First-principles data

[HSE06] RuSSb (space group No. 14), S-site vacancy (V_S): (-/2-) double acceptor level above the valence band = 0.79 eV, (-/2-) double acceptor level below the conduction band = 0.75 eV
[r²SCAN] interface between Ir and β-Ga2O3(001): interface energy = 2.71 J/m²